KBiHgF6 (P-31c) | r2SCAN | electrons per atom (filled shells, K 3p) 6.0 | band centre from the valence band top (filled shells, K 3p) -10.38 eV | electrons per atom (filled shells, Bi 6s) 1.9 | band centre from the valence band top (filled shells, Bi 6s) -7.06 eV | electrons per atom (filled shells, Bi 6p) 0.9 | band centre from the valence band top (filled shells, Bi 6p) -3.72 eV